Simulation summary

According to r²SCAN+U, BiNiO4 in I41md has a free path beyond which half of the heat is carried at 300 K by the Boltzmann equation in r2SCAN+U of 35.9 nm, a share of the heat-carrying phonons' scattering that is by four-phonon collisions at 300 K by the Boltzmann equation in r2SCAN+U of 6.0 % and a rise in the lattice thermal conductivity in r2SCAN+U at 300 K with one isotope of each element of 0.43 %.

At the DFT-HSE06 level, Ca_Zr-Nb_Zr in monoclinic ZrO2 shows a net spin moment (charge -1) of 0 μB, a net spin moment (charge -2) of 1 μB and a net spin moment (charge -3) of 2 μB.

According to EV93, a two-dimensional crystal of ordered Hf0.6Zr0.4S0.4Se1.6 has an ionization potential of 5.46 eV.

At the r²SCAN + spin-orbit coupling level, Ag3 Mn1 S4 in I-42m, #121 shows an orbital moments (spins along c, S) of -0.002 μB and an orbital moments (spins along a, S) of -0.002 μB.

At the DFT-r2SCAN level, O6 Pd1 Sr2 Zr1 in P21/c, #14 shows a mean Bader basin volume (Sr) of 16.0 Å³, a mean Bader basin volume (Pd) of 10.5 Å³, a mean Bader basin volume (Zr) of 9.7 Å³ and a mean Bader basin volume (O) of 12.9 Å³.

At the DFT-HSE06 level, HgZnSe2 in Cm shows a computed least direct gap of 0.90 eV, a computed band gap with spin-orbit coupling of 0.81 eV and a computed least direct gap with spin-orbit coupling of 0.81 eV.

At the DFT-r2SCAN level, CoRhPd4 in C2/m shows a mean Bader charge (Co) of 0.44 e, a mean Bader charge (Rh) of 0.09 e and a mean Bader charge (Pd) of -0.13 e.

According to r²SCAN0, orthorhombic Sb2Se3 in Pnma has a lattice constant a of 12.423 Å, a lattice constant b of 3.960 Å and a lattice constant c of 11.995 Å. In experiments on Sb2Se3 (Pnma), a = 11.68 Å (300 K, on the paper's own axes).

At the DFT-r2SCAN level, the (101) surface plane of Gd5 La3 O12 in I212121, #24 (O-terminated, with GdO, La2O2, GdO, O and LaO2 beneath, from the bulk band edges) shows a surface electron affinity of 0.59 eV.

According to DFT-r2SCAN, K2 O6 Pa1 Pt1 in Fm-3m, #225 has a colour CIELAB (L*) of 43, a colour CIELAB (a*) of -2, a colour CIELAB (b*) of -10 and a colour CIELAB (C*) of 10.

At the DFT-PBEsol level, Al2 Ga2 In3 Sb7 in I-4m2, #119 shows a lowest optical phonon at the zone centre (negative if imaginary) of 29.81 cm⁻¹, a mean lattice thermal conductivity at 300 K of 8.998 W/(m K), a lattice thermal conductivity across the c axis at 300 K of 10.69 W/(m K) and a mean lattice thermal conductivity at 300 K with a single isotope of each element of 9.060 W/(m K).

According to r²SCAN shifted to the HSE06 gap, H1 Pd2 Rb1 in Fd-3m, #227 has a direct absorption at 589 nm of 5.3 per μm and an efficiency of an ideal solar cell 0.5 μm thick by direct absorption of 19.8 %.